{"formula": "Mg2ZrS2O2", "sg": "Cm", "xc": "DFT-r2SCAN", "unit cell volume (14 atoms) [Å³]": 247.0, "volume per atom [Å³]": 17.64}